Computed values

BLYP run on Au₂AgZn in P4/mmm, external pressure of 3 GPa (remark: doubtful: the pseudopotential, basis or grid may have caused an error) finished: lowest optical phonon frequency at Γ (imaginary shown as negative) = 57.37 cm^-1
MACE-MPA-0 (machine-learned potential) run on Sc₂Ru₂Al in Immm, keeping the Sc₂Co₂Al lattice finished: lowest optical phonon frequency at Γ (imaginary shown as negative) = 111.2 cm^-1
PBEsol run on K₂S₂O₅ in P2₁/m, (001) biaxial strain, ε = -1.5% finished: lowest optical phonon frequency at Γ (imaginary shown as negative) = 48.33 cm^-1
HISS run on inverse perovskite Sc₃InN finished: lowest optical phonon frequency at Γ (imaginary shown as negative) = 160.2 cm^-1
r²SCAN+D3(BJ) run on lithium hafnium chloride (Li₂HfCl₆) in R3̄ finished: lowest optical phonon frequency at Γ (imaginary shown as negative) = 90.81 cm^-1
PET-MAD-S 1.6+D3(BJ) (machine-learned potential) run on InGaTe₃ in Cmc2₁, +3% uniaxial strain parallel to [100] finished: lowest optical phonon frequency at Γ (imaginary shown as negative) = 22.96 cm^-1
PBEsol run on Pb2HfTiO6 in R3 finished: lowest optical phonon frequency at Γ (imaginary shown as negative) = 85.18 cm^-1, average high-frequency dielectric constant = 5.530, n_avg (long-wavelength limit, mean over directions) = 2.352, birefringence Δn (n_e − n_o) = -0.143
MACE-MPA-0 (machine-learned potential) run on Mo₅Ru₃ in P4/mmm finished: lowest optical phonon frequency at Γ (imaginary shown as negative) = 22.97 cm^-1
PBEsol run on CuPSe in Pmn2₁ finished: lowest optical phonon frequency at Γ (imaginary shown as negative) = 83.50 cm^-1, λ = 0.491, mean free path of electrons at room temperature = 5.686 nm
MACE-MPA-0 (machine-learned potential) run on IrGa₂ in C2/m finished: lowest optical phonon frequency at Γ (imaginary shown as negative) = 76.71 cm^-1
r2SCAN run on Ge₂SnN₄ in R3m finished: lowest optical phonon frequency at Γ (imaginary shown as negative) = 128.5 cm^-1, lattice thermal conductivity κ_⊥ (normal to c) at room temperature = 21.64 W/m-K
PET-OMat-S+D3(BJ) (machine-learned potential) run on Ga3Al2PAs4 in R3m, -2.4% uniaxial strain along [11-20], other dimensions held finished: lowest optical phonon frequency at Γ (imaginary shown as negative) = 42.36 cm^-1
SevenNet-l3i5 (machine-learned potential) run on HfV2C2 in Immm finished: lowest optical phonon frequency at Γ (imaginary shown as negative) = 110.3 cm^-1
SG4 run on Ga2Al2P3Sb in C2 finished: lowest optical phonon frequency at Γ (imaginary shown as negative) = 82.38 cm^-1
PET-OMat-S+D3(BJ) (machine-learned potential) run on diarsenic trioxide (As₂O₃) in P31c finished: lowest optical phonon frequency at Γ (imaginary shown as negative) = 59.34 cm^-1
r2SCAN run on Sn₂Si₇C in R3m, ε_biax = +1.5% in the (0001) plane, all other strains zero finished: lowest optical phonon frequency at Γ (imaginary shown as negative) = 54.09 cm^-1